Simulation summary

HSE06 predicts that Sr2Ga2O5 in Pbca, no. 61 (remark: without LO-TO splitting) has an ω_max(Γ) of 764 cm⁻¹.
r2SCAN predicts that Na3BiO3 in I-43m (remark: without LO-TO splitting) has an ω_max(Γ) of 630 cm⁻¹.
r2SCAN gives BaRu3O9 in P21/m (remark: has imaginary modes; without LO-TO splitting) an ω_max(Γ) of 723 cm⁻¹.
HSE06 gives TaCu2 in P63/mmc, no. 194 (remark: without LO-TO splitting) an ω_max(Γ) of 236 cm⁻¹.
PBEsol predicts that NbRu5Si4 in P4/mmm, no. 123 (remark: without LO-TO splitting) has an ω_max(Γ) of 461 cm⁻¹.
r2SCAN predicts that Ba3P4O13 in P-1, no. 2 (remark: without LO-TO splitting) has an ω_max(Γ) of 1232 cm⁻¹.
LDA gives KIBr2 in P63/mmc, no. 194 (remark: without LO-TO splitting) an ω_max(Γ) of 217 cm⁻¹.
r2SCAN gives LiGaGeO4 in R-3, no. 148 (remark: without LO-TO splitting) an ω_max(Γ) of 866 cm⁻¹.
r2SCAN gives BSi2P in I-42d, no. 122 (pressure: 8 GPa) (remark: without LO-TO splitting) an ω_max(Γ) of 821 cm⁻¹.
r2SCAN gives CuAl in Pm-3m, no. 221 (+2.4% (001) biaxial strain, out-of-plane dimension fixed) (remark: without LO-TO splitting) an ω_max(Γ) of 237 cm⁻¹.
r2SCAN predicts that In4Al2N3P3 in C222, no. 21 (remark: without LO-TO splitting) has an ω_max(Γ) of 557 cm⁻¹.
MACE-MPA-0 (machine-learned potential) gives In3Ga5P2As6 in R3m, no. 160 (pressure: 1 GPa) (remark: without LO-TO splitting) an ω_max(Γ) of 348 cm⁻¹.
r2SCAN predicts that Y3ZrO6 in R-3 (remark: has imaginary modes; without LO-TO splitting) has an ω_max(Γ) of 699 cm⁻¹.
PBEsol gives Sc2SbBi in P63/mmc, no. 194 (under biaxial strain of +1% in the (0001) plane) (remark: without LO-TO splitting) an ω_max(Γ) of 244 cm⁻¹.
r2SCAN gives SrAg2MgF6 in P21/c, no. 14 (remark: without LO-TO splitting) an ω_max(Γ) of 464 cm⁻¹.
PBEsol predicts that MgAu5Sn in P4/mmm (remark: without LO-TO splitting) has an ω_max(Γ) of 229 cm⁻¹.
r2SCAN gives AgSn5 in Cmmm, no. 65 (remark: without LO-TO splitting) an ω_max(Γ) of 98 cm⁻¹.
PET-OMAD-S (machine-learned potential) gives CuAgHgSiSeTe3 in P1, no. 1 (constrained to the NaAgHgSiSeTe3 lattice) (remark: without LO-TO splitting) an ω_max(Γ) of 380 cm⁻¹.
PET-OMat-S (machine-learned potential) gives Li4YSc3Te8 in C2/m, no. 12 (remark: without LO-TO splitting) an ω_max(Γ) of 305 cm⁻¹.
r2SCAN+rVV10 predicts that RbFeS2 in Immm, no. 71 (remark: has imaginary modes; without LO-TO splitting) has an ω_max(Γ) of 398 cm⁻¹.
MEAM (force field) predicts that Co5Fe3 in Cmmm, no. 65 (remark: without LO-TO splitting) has an ω_max(Γ) of 312 cm⁻¹.
r2SCAN predicts that CsMgH3 in R-3m, no. 166 (remark: without LO-TO splitting) has an ω_max(Γ) of 1219 cm⁻¹.
r2SCAN gives Sr2ZnSnS5 in Cmc21 (remark: without LO-TO splitting) an ω_max(Γ) of 351 cm⁻¹.
PBEsol predicts that BaAg2Si2 in I4/mmm (remark: without LO-TO splitting) has an ω_max(Γ) of 351 cm⁻¹.
HSE06 gives AgNaSn2Br6 in R3, no. 146 (remark: without LO-TO splitting) an ω_max(Γ) of 182 cm⁻¹.
PBEsol predicts that CoNi2Ag in R-3m, no. 166 (remark: without LO-TO splitting) has an ω_max(Γ) of 287 cm⁻¹.
HISS predicts that NiGaAl in F-43m (remark: without LO-TO splitting) has an ω_max(Γ) of 289 cm⁻¹.
PET-OMat-S (machine-learned potential) gives Mg3Zn2O5 in C2/m, no. 12 (remark: without LO-TO splitting) an ω_max(Γ) of 537 cm⁻¹.
r2SCAN gives AlSnO3 in P-31m, no. 162 (remark: without LO-TO splitting) an ω_max(Γ) of 769 cm⁻¹.
PBEsol predicts that Be2Si2PSb3 in C2, no. 5 (remark: without LO-TO splitting) has an ω_max(Γ) of 571 cm⁻¹.
HSE06 gives L12 Fe3Pt in Pm-3m, no. 221 (remark: doubtful: the run may have ended in a false, metastable or unconverged electronic or spin state; without LO-TO splitting) an ω_max(Γ) of 242 cm⁻¹.
AM05 predicts that L10 AuCu in P4/mmm, no. 123 (remark: without LO-TO splitting) has an ω_max(Γ) of 204 cm⁻¹.